{"formula": "MnCmO₃", "sg": "No. 62", "xc": "r2SCAN+U", "modulus of the Mn atomic spin moment with SO coupling [μB]": 3.34, "magnitude of the Cm spin magnetic moment with spin-orbit coupling [μB]": 6.20, "net spin moment μS from a spin-orbit calculation [μB per formula unit]": 2.84}
{"formula": "LaZnGa", "sg": "No. 44", "xc": "PBEsol", "near-Fermi-level density of states (DOS, window half-width ≈ 0.4 eV) [states/eV per atom]": 0.590, "Voigt–Reuss–Hill shear modulus [GPa]": 42.61, "VRH Young's modulus [GPa]": 104.0, "maximum phonon frequency at Γ (simulation cell) [cm-1]": 193.5, "ν_VRH": 0.220, "longitudinal sound velocity vl (polycrystalline) [km/s]": 4.111}
{"formula": "TaW₄Mo₄", "case": "(100) slab, ~10 Å thick, indexed on the ordered crystal's axes", "xc": "PBEsol", "near-Fermi-level density of states (DOS, window half-width ≈ 0.2 eV) [states/eV per atom]": 0.870}
{"formula": "Sr3Ga4O9", "sg": "P-1", "case": "electrons", "xc": "HSE06 + spin-orbit coupling", "thermoelectric power at 900 K and a carrier density of 1e+18 cm⁻³ [μV K⁻¹]": -514, "thermoelectric power at 900 K and a carrier density of 1e+19 cm⁻³ [μV K⁻¹]": -318, "thermoelectric power at 900 K and a carrier density of 1e+20 cm⁻³ [μV K⁻¹]": -141}
{"formula": "Ta₂IrTe₆", "sg": "No. 12", "xc": "r2SCAN+rVV10", "Ir 5d PDOS per atom integrated over occupied states": 8.1, "barycentre of the filled part of the Ir 5d band referenced to the Fermi energy [eV]": -2.74, "Ta 5d PDOS per atom integrated over occupied states": 4.1, "barycentre of the filled part of the Ta 5d band referenced to the Fermi energy [eV]": -2.29, "Te 5s PDOS per atom integrated over occupied states": 1.8, "barycentre of the filled part of the Te 5s band referenced to the Fermi energy [eV]": -11.39}
{"formula": "In3GaO6", "sg": "R-3", "case": "interstitial H", "xc": "DD-RSH-CAM", "donor level (+1/0) above Ev [eV]": 4.07, "donor level (+1/0) below Ec [eV]": 0.02}
{"formula": "Na₃AlAs₂", "sg": "No. 72", "xc": "r2SCAN shifted to the HSE06 gap", "zero-frequency electronic refractive index": 2.63, "electronic dielectric constant": 6.93, "optical constant n at 589 nm": 3.14, "birefringence in the long-wavelength limit": 0.133, "optical birefringence at 589 nm": 0.059, "energy at which direct absorption first reaches 1 per micrometre [eV]": 1.92}
{"formula": "Na₃LiZr₂Se₆", "sg": "No. 12", "xc": "r2SCAN shifted to the HSE06 gap", "calculated absorption threshold measured from the band-gap energy [eV]": 0.54, "energy at which direct absorption first reaches 10 per micrometre [eV]": 2.59, "absorption coefficient at 589 nm from direct transitions [per μm]": 0.00, "ideal solar cell efficiency for a 0.5 μm thick absorber with direct absorption only [%]": 9.9}
{"formula": "Hf(0001) [P6₃/mmc] on top of LaRu₂(111) [Fd-3m]", "xc": "r2SCAN+rVV10", "work of separation [J/m2]": 2.99, "smallest cross-interface atomic separation [Å]": 2.53, "contact potential Vc [eV]": 1.87}
{"formula": "TaMo₃SeS₅Te₂", "sg": "No. 8", "xc": "r2SCAN", "near-Fermi-level density of states (DOS, window half-width ≈ 0.4 eV) [states/eV per atom]": 0.303}
{"formula": "LaAsOSe₂", "sg": "No. 129", "xc": "r2SCAN + spin-orbit coupling", "spin splitting of the valence band [meV]": 0.00, "valence-band linear Rashba/Dresselhaus spin-splitting coefficient [eV Å]": 0.00, "SOC-induced conduction-band spin splitting [meV]": 0.00, "SOC-induced spin-splitting parameter α (conduction band) [eV Å]": 0.00}
{"formula": "Sc₂Mn₃RhSi₄", "sg": "No. 115", "xc": "r2SCAN", "imaginary dielectric function ε2 (interband only) at 0.5 eV": 44, "imaginary dielectric function ε2 (interband only) at 0.75 eV": 48, "imaginary dielectric function ε2 (interband only) at 1 eV": 35, "imaginary dielectric function ε2 (interband only) at 1.25 eV": 29, "imaginary dielectric function ε2 (interband only) at 1.5 eV": 25, "imaginary dielectric function ε2 (interband only) at 2 eV": 20}